With Boltzmann transport in two models of scattering (r²SCAN's bands fitted to HSE06's, with spin-orbit coupling), we obtain for MgSb2Te4 in R-3m, no. 166 (temperature: 900, bands: hse06, doping: 20) a two-signed Seebeck coefficient at 900 K of 0.0 uV/K.